- Mn₂C [P6₃/mmc, no. 194], at the lattice parameters of Mn₂N: PBEsol+DMFT electronic heat capacity coefficient γ 4.218 mJ/(mol K²)
- Mn₄Al₃, (001)-oriented slab, t_film ≈ 10 Å, surface ∥ parent {100}_cubic, outermost Al → Ga: PBEsol+DMFT electronic heat capacity coefficient γ 36.785 mJ/(mol K²)
- ZnTi₂Te₄ [C2/m, no. 12]: PBEsol+DMFT electronic heat capacity coefficient γ 24.150 mJ/(mol K²)
- TiZrZn₂ [P4/mmm, no. 123], at the lattice parameters of ScZrZn₂: PBEsol+DMFT electronic heat capacity coefficient γ 2.480 mJ/(mol K²)
- PdNiTe₄ [P2/m, no. 10]: PBEsol+DMFT electronic heat capacity coefficient γ 7.050 mJ/(mol K²)
- Mo₂PtNi [Pmmm, no. 47]: PBEsol+DMFT electronic heat capacity coefficient γ 8.724 mJ/(mol K²)
- Mg₄Co₂Zn₃Cd₃ [R3̄m, no. 166], superlattice with 1/1 periodicity: PBEsol+DMFT electronic heat capacity coefficient γ 27.01 mJ/(mol K²)
- TiCrN [P4/nmm, no. 129]: PBEsol+DMFT electronic heat capacity coefficient γ 5.394 mJ/(mol K²)
- TiGaAl₂ [I4/mmm, no. 139], at the lattice parameters of ZrGaAl₂: PBEsol+DMFT electronic heat capacity coefficient γ 4.372 mJ/(mol K²)
- spinel NiRh₂S₄: PBEsol+DMFT electronic heat capacity coefficient γ 10.717 mJ/(mol K²)
- vanadium(II) selenide (VSe) [P6̄m2, no. 187]: PBEsol+DMFT electronic heat capacity coefficient γ 7.878 mJ/(mol K²)
- TiWN [P31m, no. 157]: PBEsol+DMFT electronic heat capacity coefficient γ 3.408 mJ/(mol K²)